r2SCAN+D4 gives C$_{5}$H$_{2}$N$_{3}$Cl (space group P1, No. 1) a unit-cell volume (11 atoms) of 141.1 Å³.
LDA gives orthorhombic perovskite KNbO$_{3}$ a unit-cell volume (Z = 2) of 124.7 Å³.
PBEsol predicts that Co$_{3}$Ir$_{2}$Rh (space group Pmm2, No. 25) has a unit-cell volume of 73.45 Å³, a number of formula units Z of 1 and a volume per atom of 12.24 Å³.
r2SCAN gives GdP (space group Fm-3m) a unit-cell volume (Z = 4) of 189.5 Å³ and a volume per atom of 23.69 Å³.
r2SCAN gives ZnB2GeO6 (space group R-3) a unit-cell volume (hexagonal axes) of 262.1 Å³ and a number of formula units Z of 3.
r2SCAN gives BeNi$_{2}$Si (space group P2$_{1}$, No. 4) a unit-cell volume (Z = 2) of 80.00 Å³.
r2SCAN predicts that BaIr4Ge4 (space group I4/m) has a unit-cell volume (18 atoms) of 344.0 Å³.
PET-MAD-S 1.6 (machine-learned potential) gives InGaAl2Sb4 (space group Pmm2) a unit-cell volume of 245.1 Å³ and a number of atoms in the cell of 8.
r2SCAN gives Pr2ZrSe5 (space group Pnma) a unit-cell volume (Z = 4) of 799.7 Å³.
PBEsol predicts that SrZnInSi2 (space group Imm2) has a unit-cell volume of 210.1 Å³ and a number of atoms in the cell of 10.
PBEsol predicts that Co$_{3}$FeMnNi$_{2}$Pd (space group P$\bar{1}$, No. 2) has a unit-cell volume (Z = 1) of 90.32 Å³.
PBEsol predicts that CoFe$_{3}$InIr$_{3}$ (space group Pmmm, No. 47) has a unit-cell volume of 108.2 Å³ and a number of atoms in the cell of 8.
PET-OMAD-S (machine-learned potential) predicts that AgZnInS3 (space group Cm) has a unit-cell volume (Z = 2) of 266.6 Å³.
SCAN predicts that MgS$_{2}$ (space group Pa$\bar{3}$, No. 205) has a unit-cell volume (Z = 4) of 225.3 Å³.
r2SCAN predicts that Al$_{2}$O$_{4}$Pb (space group Ama2, No. 40) has a unit-cell volume of 398.2 Å³ and a number of formula units Z of 4.
r2SCAN+rVV10 gives Sb$_{2}$Se$_{2}$Te (space group P2$_{1}$/m, No. 11) a unit-cell volume (10 atoms) of 304.5 Å³ and a volume per atom of 30.45 Å³.
HSE06 gives CsMo$_{2}$O$_{8}$Y (space group P2/c, No. 13) a unit-cell volume (24 atoms) of 397.9 Å³ and a volume per atom of 16.58 Å³.
r2SCAN gives Ag$_{5}$MgZn (space group P4/mmm, No. 123) a unit-cell volume of 125.3 Å³ and a number of atoms in the cell of 7.
r2SCAN+rVV10 gives Au$_{3}$LaNi$_{2}$Sb$_{4}$ (space group R$\bar{3}$m, No. 166) a unit-cell volume (hexagonal axes, Z = 3) of 636.6 Å³.
r2SCAN gives CdPb$_{3}$Zr$_{5}$ (space group P6$_{3}$/mcm, No. 193) a unit-cell volume of 409.0 Å³ and a number of atoms in the cell of 18.
r2SCAN+rVV10 predicts that F$_{2}$H$_{6}$Li$_{3}$O$_{6}$Sb (space group R$\bar{3}$m, No. 166) has a unit-cell volume (hexagonal axes, Z = 3) of 431.5 Å³ and a volume per atom of 7.990 Å³.
PBEsol predicts that Li2MgZrSeS3 (space group Pm) has a unit-cell volume (8 atoms) of 144.0 Å³.
PBE+D3(BJ) gives SeTeZr (space group P3m1, No. 156) a unit-cell volume of 238.6 Å³, a number of atoms in the cell of 9 and a volume per atom of 26.51 Å³.
LAK gives fluorite-type PtAl2 (space group Fm-3m) a unit-cell volume (Z = 4) of 207.7 Å³.
BLYP gives Be$_{2}$SSe (space group P$\bar{4}$m2, No. 115) a unit-cell volume of 65.73 Å³ and a number of formula units Z of 1.
LDA gives ReVS2Te2 (space group P-6m2) a unit-cell volume of 112.8 Å³ and a number of formula units Z of 1.
LDA gives AlN$_{3}$Sc$_{2}$ (space group P$\bar{3}$m1, No. 164) a unit-cell volume (Z = 1) of 60.02 Å³.
GFN1-xTB (tight binding) predicts that RuO2 (space group P42/mnm) has a unit-cell volume (6 atoms) of 63.32 Å³ and a volume per atom of 10.55 Å³.
r2SCAN+rVV10 gives Mg$_{2}$N (space group P6$_{3}$mc, No. 186) a unit-cell volume (Z = 2) of 92.46 Å³ and a volume per atom of 15.41 Å³.
EAM (force field) gives MoTa$_{2}$W (space group F$\bar{4}$3m, No. 216) a unit-cell volume of 267.6 Å³, a number of formula units Z of 4 and a volume per atom of 16.72 Å³.
r2SCAN gives Co$_{3}$S$_{4}$Zn (space group I$\bar{4}$2m, No. 121) a unit-cell volume (Z = 2) of 294.1 Å³.
AM05 predicts that Cu$_{3}$V (space group Fm$\bar{3}$m, No. 225) has a unit-cell volume of 188.6 Å³ and a number of formula units Z of 4.